Crystal	Space group	Method	Result
PuRb2SbTe4	P2/m, monoclinic	r²SCAN+rVV10	volume of the unit cell (Z = 1) 302.9 Å³
GaGeSe	R-3m, rhombohedral	r²SCAN+D4	volume of the unit cell (hexagonal axes) 433.6 Å³; number of formula units Z 6
carbon dioxide (CO2)	P42/mnm, tetragonal	PET-MAD-S 1.6 (machine-learned potential)	volume of the unit cell 60.97 Å³; number of atoms in the cell 6
AlCu2OSe3Tl	P1, triclinic	r²SCANh	volume of the unit cell (Z = 1) 162.0 Å³; volume per atom 20.25 Å³
Al2NbTi2W	I4mm, tetragonal	DFT (PBEsol)	volume of the unit cell 383.4 Å³; number of atoms in the cell 24; volume per atom 15.98 Å³
rock-salt gallium(II) telluride	-	hybrid DFT (HSE06)	volume of the unit cell 201.1 Å³; number of atoms in the cell 8
TaSi2CGe2	Cm	DFT (r2SCAN)	volume of the unit cell (12 atoms) 205.8 Å³; volume per atom 17.15 Å³
LiGaVO4	Imma	DFT (r2SCAN)	volume of the unit cell 283.4 Å³; number of atoms in the cell 28
PtGaSe3	P-3m1	rev-vdW-DF2	volume of the unit cell 233.6 Å³; number of formula units Z 2; volume per atom 23.36 Å³
Al2Te5	I4/m, tetragonal	PBEsol+D3(BJ)	volume of the unit cell (14 atoms) 396.4 Å³; volume per atom 28.32 Å³
NbO8Si2Y	I-4, tetragonal	DFT (PBEsol)	volume of the unit cell (24 atoms) 237.4 Å³
CGeTa3	Cmcm, orthorhombic	hybrid DFT (HSE06)	volume of the unit cell 289.3 Å³; number of atoms in the cell 20
CdGd3O	R-3m, rhombohedral	CHGNet 0.3.0 (machine-learned potential)	volume of the unit cell (hexagonal axes, 15 atoms) 357.7 Å³
Ca3O14Sc3Sn2Ta	P321, trigonal	hybrid DFT (HSE06)	volume of the unit cell (23 atoms) 323.5 Å³
La2NiGa3	Pmm2	PET-OMat-S (machine-learned potential)	volume of the unit cell (6 atoms) 135.4 Å³
AsRhS	Pca21, orthorhombic	DFT (PBEsol)	volume of the unit cell 191.0 Å³; number of atoms in the cell 12